DFT results

| Formula | Space group | Case | Functional | Remark | Result |
|---|---|---|---|---|---|
| Sr2AgSn3 | Fmmm | - | r2SCAN | - | states at Fermi level with spin-orbit coupling 0.24 per eV per atom |
| Pd2InBi | Pbcm | - | r2SCAN | - | quadrupole coupling size (Bi) 58.4 MHz; highest NQR line (Bi) 9.41 MHz |
| Sr2HfS4 | Pbam | - | optPBE-vdW | doubtful: it includes the strain energy of another functional's geometry | formation energy -2.11 eV per atom |
| VZn2 | I4/mmm | - | r2SCAN+rVV10 | - | net magnetic moment 0.00 μB per atom |
| C12H15ClN2O5 | P-1 | - | r2SCAN+rVV10 | - | electron density of states mass 11 m_e; effective density of conduction states at 300 K 8.9e+20 per cm³; distance to the next conduction band 0.04 eV; hole mass 7.1 m_e; hole density of states mass 7.2 m_e; effective density of valence states at 300 K 4.9e+20 per cm³ |
| RhMnNi2Se8 | C2/m | at 2 GPa | PBEsol+DMFT | not the ground state | largest lasting moment of a d shell in the paramagnet 3.135 μB; largest instantaneous moment of a d shell 3.382 μB |
| NbV2Au3 | P4/mmm | - | r2SCAN | - | volume 15.9 Å³ per atom |
| TiNbFe4 | P-3m1 | - | r2SCAN | - | site moments (Ti) -1.03 μB; site moments (Nb) -0.23 μB |